First-principles data

## Ba₄PbZr₅O₁₅ (No. 65)
r2SCAN+rVV10 results
conventional cell volume: 732.7 Å³
number of formula units Z: 2

## Ni₉Al₂Sb (No. 123)
r2SCAN results
volume of the conventional unit cell: 137.9 Å³
number of formula units Z: 1

## Co₃NiFe₄ (No. 229)
PBE results
conventional cell volume: 184.3 Å³
number of formula units Z: 2

## YGaN₂ (No. 122)
PBEsol results
unit cell volume (16 atoms): 208.0 Å³
volume per atom: 13.00 Å³

## CaCu₂Pt₃ (No. 65)
PBEsol results
cell volume V (Z = 2): 196.7 Å³

## BiAlO3 (P212121)
r2SCAN results
cell volume V (Z = 4): 300.4 Å³

## La₂CoSnO₆ (No. 14)
r2SCAN+U results
cell volume: 262.8 Å³
number of atoms in the cell: 20

## LiZrSe₂ (No. 164)
LDA results
unit-cell volume (4 atoms): 75.16 Å³

## HfZr₃Pb₂As₂ (No. 187)
PET-OMat-S (machine-learned potential) results
cell volume V: 367.2 Å³
number of formula units Z: 2
volume per atom: 22.95 Å³

## PbBi₂NiO₆ (No. 146)
r2SCAN+U results
volume of the unit cell (hexagonal axes): 417.9 Å³
number of atoms in the cell: 30

## Ti₂CN (No. 166)
r2SCAN results
conventional cell volume (hexagonal axes): 117.5 Å³
number of formula units Z: 3

## γ-nitrogen (N)
r2SCAN+D3(BJ) results
remark: doubtful: two programs disagree under rev-vdW-DF2
unit cell volume (4 atoms): 76.24 Å³
volume per atom: 19.06 Å³

## paraelectric LiNbO₃ (No. 167)
SevenNet-0 (machine-learned potential) results
unit cell volume (hexagonal axes): 334.6 Å³
number of atoms in the cell: 30

## SbSe₂S₃F (No. 1)
rVV10 results
conventional cell volume (7 atoms): 174.0 Å³

## Rb₃TlO₃ (No. 2)
PBE results
volume of the unit cell (Z = 2): 341.5 Å³
volume per atom: 24.39 Å³

## ZnMnAs₂O₇ (No. 14)
r2SCAN+U results
volume of the conventional unit cell (Z = 4): 538.6 Å³